Calculated properties

r2SCAN predicts that the (101) surface plane of ScCo2RuC (space group #123) (CoRu-terminated, with ScCoC beneath) has a vacuum work function of 4.23 eV. HSE06 predicts that the (11-20) surface plane of RuCo3 (space group #187) (thickness t = 6.4 Å) (remark: doubtful) has a vacuum work function of 4.41 eV. r2SCAN gives the (001) surface plane of Hf4WN4 (space group #87) a vacuum work function of 2.93 eV. r2SCAN predicts that the (201) surface plane of ordered Sn0.5Ge0.5 (space group #12) has a vacuum work function of 4.57 eV. r2SCAN predicts that the (001) surface of Ta2VRe2 (space group Cmcm) has a vacuum work function of 4.75 eV. r2SCAN gives the (102) surface of Cu2BeSnSe4 (space group I-4) (ending in half a plane of Se over 2 Se) a vacuum work function of 5.36 eV. r2SCAN predicts that the (10-12) surface plane of HfTi2 (space group #191) has a vacuum work function of 3.65 eV. HSE12+SOC gives a thin film exposing the (100) face of SrMgAg (~9 Å thick, indexed on the ordered crystal's axes, outermost Ag replaced by Hg) a vacuum work function of 3.05 eV.